Calculated properties

Rb2B3C22 (Cmmm, no. 65) | DFT-r2SCAN | volume of the conventional unit cell (Z = 4) 1592 Å³
PbC4N6 (Pnma, no. 62) | DFT-r2SCAN | volume of the conventional unit cell 653.0 Å³ | number of atoms in the cell 44
LaPtPdIn2 (P4/nmm) | DFT-PBEsol | volume of the conventional unit cell (Z = 2) 220.2 Å³
NbAs2 (C2/m, no. 12) | rev-vdW-DF2 | volume of the conventional unit cell 223.2 Å³ | number of formula units Z 4 | volume per atom 18.60 Å³
CaMgNi2In4 (Amm2) | PET-OMat-S (machine-learned potential) | volume of the conventional unit cell (Z = 2) 331.1 Å³
4H-Ag (P6_3/mmc, no. 194) | optB86b-vdW | volume of the conventional unit cell (4 atoms) 68.54 Å³
Ni4P3 (P4/mmm, no. 123) | DFT-r2SCAN | volume of the conventional unit cell (7 atoms) 96.60 Å³
Y3PdNiCuSi3 (P-6, no. 174) | DFT-r2SCAN | volume of the conventional unit cell (Z = 1) 158.9 Å³
TaPdSi (P-62m) | MACE-MPA-0 (machine-learned potential) | volume of the conventional unit cell 134.6 Å³ | number of atoms in the cell 9
ordered PbSe0.75S0.25 (Pm-3m, no. 221) | DFT (LDA) | volume of the conventional unit cell (8 atoms) 214.5 Å³
NaZnAs (P63mc) | PET-OMat-S (machine-learned potential) | volume of the conventional unit cell 118.0 Å³ | number of formula units Z 2
NiSiF6 (R-3, no. 148) | r2SCAN+U+rVV10 | volume of the conventional unit cell (hexagonal axes, 24 atoms) 250.3 Å³ | volume per atom 10.43 Å³
LaFe2Ge2 (I4/mmm, no. 139) | r2SCAN+SOC | volume of the conventional unit cell (Z = 2) 171.6 Å³ | volume per atom 17.16 Å³
ordered In0.2Al0.8P (Imm2, no. 44) | DFT-r2SCAN | volume of the conventional unit cell 429.4 Å³ | number of atoms in the cell 20
RbKO (P4/nmm, no. 129) | r2SCAN+rVV10 | volume of the conventional unit cell 129.2 Å³ | number of formula units Z 2
AlB2-type ZrB2 | DFT-r2SCAN | volume of the conventional unit cell (Z = 1) 30.86 Å³
Rb2GeBr2F4 (I4/mmm, no. 139) | r2SCAN+rVV10 | volume of the conventional unit cell (Z = 2) 433.8 Å³
SnReS4 (P3m1, no. 156) | optB88-vdW | volume of the conventional unit cell 124.8 Å³ | number of atoms in the cell 6
PdIn2Br4Cl2 (I4/mmm, no. 139) | DFT-PBEsol | volume of the conventional unit cell 478.9 Å³ | number of atoms in the cell 18 | volume per atom 26.61 Å³
Au3NbSeTe3 (R3m, no. 160) | MS2 | volume of the conventional unit cell (hexagonal axes, Z = 3) 697.1 Å³
Heusler LiPd2Ge | DFT (LDA) | volume of the conventional unit cell 210.2 Å³ | number of atoms in the cell 16
LaNb3O6 (P6_3/mcm, no. 193) | DFT-r2SCAN | volume of the conventional unit cell 272.8 Å³ | number of atoms in the cell 20
HfVGa (P4/nmm, no. 129) | DFT-r2SCAN | volume of the conventional unit cell (6 atoms) 101.2 Å³ | volume per atom 16.87 Å³
Zr2CoGe (P2_1/m, no. 11) | DFT-r2SCAN | volume of the conventional unit cell 142.1 Å³ | number of formula units Z 2